First-principles data

## monoclinic MnV$_{5}$B$_{8}$ (space group C2), -1.5% (100) biaxial strain
rVV10 results
remark: doubtful
largest single-site spin moment (m$_{max}$): 0.025 μB

## monoclinic Cu$_{2}$HgSiSTe$_{3}$ (space group Cm)
DFT-LDA results
cell volume per atom: 25 Å^3/atom

## trigonal Cu$_{2}$Al$_{3}$ (space group P-3m1), uniaxially strained by +1% along [11-20]
EAM (force field) results
strain energy: 1.177 meV per atom
σ$_{uniaxial}$ (tensile > 0): 2.783 GPa

## orthorhombic Si$_{4}$GeSn$_{3}$ (space group Cmm2)
MGGAC results
calculated E$_{g}$: 0.3 eV

## tetragonal La$_{2}$CoGaSn (space group P4/mmm)
r2SCAN meta-GGA results
n(La 5d) per atom summed over filled states: 2.1
DOS-weighted average of E − E$_{F}$ over occupied La 5d states: -2.29 eV
n(La 4f) per atom summed over filled states: 0.2
DOS-weighted average of E − E$_{F}$ over occupied La 4f states: -1.36 eV
n(Co 3d) per atom summed over filled states: 8.0
DOS-weighted average of E − E$_{F}$ over occupied Co 3d states: -1.97 eV

## trigonal Sc$_{3}$MgCu$_{8}$ (space group P3m1)
r2SCAN meta-GGA results
reflectivity for light of wavelength 450 nm: 54 %
reflectivity for light of wavelength 550 nm: 56 %
reflectivity for light of wavelength 633 nm: 64 %
reflectivity for light of wavelength 650 nm: 64 %

## tetragonal Rb$_{2}$NiF$_{5}$ (space group P4/mmm), magnetic moments reversed on every other (001) plane
DFT (PBEsol) results
largest single-site spin moment (m$_{max}$): 0.539 μB
energy with respect to the ferromagnetically initialized state: -66.80 meV per Ni atom

## BaSrZn3 (space group Cmcm), (170) surface, ending in Zn (out of SrZn) over Ba (out of BaZn), Zn, Zn (out of BaZn), Zn (out of SrZn), Sr (out of SrZn) and BaZn
r²SCAN+rVV10 results
WF: 2.8 eV

## monoclinic Ba$_{2}$Mg$_{2}$P$_{3}$ (space group C2/m), holes in the valence band
HSE06+SOC results
Seebeck coefficient at room temperature and a carrier concentration of 1e+18 cm⁻³: 523 uV/K
Seebeck coefficient at room temperature and a carrier concentration of 1e+19 cm⁻³: 327 uV/K
Seebeck coefficient at room temperature and a carrier concentration of 1e+20 cm⁻³: 143 uV/K
Seebeck coefficient at room temperature and a carrier concentration of 1e+21 cm⁻³: 8 uV/K

## Rh3SnB (space group Pm-3m), (210) surface
r2SCAN meta-GGA results
surface energy: 1.6 J/m2

## Ag3NiCl6 (space group R-3)
r²SCAN+U results
V$_{zz}$(Ag): -0.84 ×10²¹ V/m²
EFG asymmetry parameter η at the Ag site: 0.99

## Mg2GaGe (space group P21/m)
r2SCAN meta-GGA results
second-order elastic constant C$_{46}$: -10.9 GPa